DFT results

formula & space group & system & functional & remark & result & measured \\
\hline
As$_2$K$_2$S$_6$Sn & P-3 & - & r2SCAN+SOC & - & thermopower of the undoped material at 900 K assuming DOS-proportional scattering -778 uV/K & - \\
Ca2RhNbO6 & P21/c & - & DFT-r2SCAN & - & frequency of the strongest IR mode 553 cm^-1; integrated IR intensity (strongest peak) 2346 km/mol; sum of infrared (IR) band intensities 14061 km/mol; maximum polar-mode LO frequency ω$_{LO}$ 742 cm^-1 & - \\
CdSiAs2 & Amm2 & - & SG4 & - & calculated bandgap 0.00 eV & CdSiAs2 (chalcopyrite, I-42d): band gap = 1.55 eV (at Γ) \\
BaCa2(AsO4)2 & R-3 & - & DFT-HSE06 & - & calculated direct gap E$_g$^dir 6.09 eV; calculated SOC-corrected band gap 5.98 eV & - \\
SnTe$_4$V & P-6m2 & - & PBEsol+SOC & - & calculated bandgap 0.00 eV & - \\
GeN$_3$Sr$_3$ (0001) & R-3 & - & DFT-r2SCAN & - & specific surface energy 0.70 J m⁻² & - \\
Mo$_4$S$_2$Se$_5$Te & Pm & vanadium dopant on a Mo site (next to 2 S, 3 Se and 1 Te), 1 out of 16 & HSE06+D3(BJ) & - & calculated width of the largest electronic gap close to E$_F$ 0.837 eV; calculated energy separation between the highest filled and lowest empty states 0.000 eV & - \\
La2ZnNiO6 & P21/c & - & r2SCAN+U & - & calculated bandgap 1.14 eV & - \\
AsSb$_3$Te$_6$ & P2$_1$/m & - & DFT-HSE06 & - & calculated monolayer band gap 0.55 eV & - \\
AgLuSi & P-62m & - & DFT-r2SCAN & - & spectral position of the reflectivity minimum 570 nm; R at the reflectance dip 46 % & - \\
AgGa$_2$La$_6$ & Immm & - & DFT-r2SCAN & - & magnetisation μ$_{0M}$ 0.046 T; spin polarization at the Fermi level 20 % & - \\
Co$_3$Fe$_{13}$ & Amm2 & - & r2SCAN+SOC & - & spin part of the magnetisation 2.51 T & - \\
CaSbZr & I4/mmm & - & r2SCAN+rVV10 & - & g(E$_F$) 0.77 per eV per atom & - \\
Cl$_6$PuRbTi & C2/c & - & r2SCAN+U+rVV10 & - & calculated direct gap E$_g$^dir 0.75 eV; calculated SOC-corrected band gap 0.82 eV & - \\
TaCl4 & C2/m & at 300 K & r2SCAN+rVV10 & - & phonon frequency at which cumulative κ$_{lat}$ reaches 50% of the total 46 cm^-1; phonon frequency at which cumulative κ$_{lat}$ reaches 90% of the total 125 cm^-1 & - \\
YTe$_3$ (yttrium tritelluride) & Cmcm & - & r2SCAN+rVV10 & - & R at λ = 450 nm 33 %; R at λ = 550 nm 42 %; R at λ = 633 nm 64 %; R at λ = 650 nm 65 % & - \\
C21H14ClFO2 & P-1 & - & r2SCAN+rVV10 & - & hole effective mass at 5° from [1−10] 3.3 m0; hole effective mass at 16° from [110] 6.2 m0; effective hole mass along a direction tilted 13° from the normal to the a–b plane 13 m0 & - \\
K$_2$La$_2$PaSe$_6$ & C2/m & - & r2SCAN+rVV10 shifted to the HSE06 gap & - & calculated absorption onset relative to the band gap 0.01 eV; photon energy at which the direct absorption coefficient reaches 10 μm⁻¹ 4.32 eV; α at 589 nm (direct transitions only) 0.00 per μm; maximum theoretical PV efficiency for a 0.5-micrometer-thick absorber (direct absorption only) 13.5 % & - \\
BrLa$_4$P$_2$Se & P2/m & - & r2SCAN+rVV10 & - & R at λ = 450 nm 21 %; R at λ = 550 nm 13 %; R at λ = 633 nm 9 %; R at λ = 650 nm 13 % & - \\
AlS$_4$W & Cmmm & +1.8% shear, axes [100] and [001] & DFT-PBEsol & without LO-TO splitting & highest-frequency Γ mode without LO–TO splitting 436 cm^-1 & - \\
Si$_5$Sn & Cmc2$_1$ & Ga dopant on a Si site (site 2 of 5), 1 out of 30 & r2SCAN+SOC & - & ΔE$_{sub}$ 0.08 eV & - \\
Ag$_2$O$_4$SiZn & Pc & temperature: 300 & DFT-HSE06 & - & maximum directional lattice thermal conductivity κ$_{lat}$ at T = 300 K (BTE with HSE06 force constants) 1.06 W/m·K; κ$_L$,avg (300 K, isotopically pure, BTE, HSE06) 0.98 W/m·K; fraction of the scattering of heat-carrying phonons arising from four-phonon (4ph) processes in an HSE06 Boltzmann transport calculation at 300 K 32.0 %; phonon mean free path at which the normalized cumulative κ$_L$ reaches 0.5 (BTE with HSE06, T = 300 K) 13.4 nm; aa component of the lattice thermal conductivity tensor at 300 K (phonon Boltzmann equation, DFT-HSE06) 1.05 W/m·K; κ$_{lat}$ along the b axis at 300 K from the phonon Boltzmann equation in HSE06 0.88 W/m·K & - \\
Ba$_2$Bi$_3$Pt$_4$Sn & P-4m2 & - & r2SCAN+rVV10 & - & V/N 25.5 Å³ per atom & - \\
film of Heusler Co$_2$FeSi (111) on trigonal CaMg$_2$Bi$_2$ (0001) & - & - & r2SCAN+rVV10 & this method failed a lab check: work of separation & interfacial work of separation 2.55 J m⁻² & - \\